According to DFT (r2SCAN), LiNa2BiCl6 (R3) (remark: without LO-TO splitting) has a highest zone-center phonon of 256 cm⁻¹.